r²SCAN+rVV10 run on AgCdInSe3 (space group I-42d) finished: unit-cell volume = 1337 Å³, number of formula units Z = 8
GGA-PBEsol run on Y3PtCd2 (space group P-3m1) finished: unit-cell volume = 139.0 Å³, number of atoms in the cell = 6, volume per atom = 23.16 Å³
r²SCAN run on CaO6SnTi2 (space group P4mm) finished: unit-cell volume (Z = 1) = 127.2 Å³
r²SCAN run on Mo3TaTi2 (space group Cmm2) finished: unit-cell volume (Z = 2) = 194.9 Å³, volume per atom = 16.24 Å³
GGA-PBEsol run on BiCaO3 (space group P21/c) finished: unit-cell volume (Z = 4) = 286.4 Å³
GGA-PBE run on SnSiO4 (space group Cmmm) finished: unit-cell volume (12 atoms) = 123.4 Å³, volume per atom = 10.29 Å³
r²SCAN run on LaMgY2 (space group P4mm) finished: unit-cell volume = 129.4 Å³, number of atoms in the cell = 4, volume per atom = 32.36 Å³
GGA-PBEsol run on Fr2CuCl5 (space group P4/mmm) finished: unit-cell volume = 261.1 Å³, number of formula units Z = 1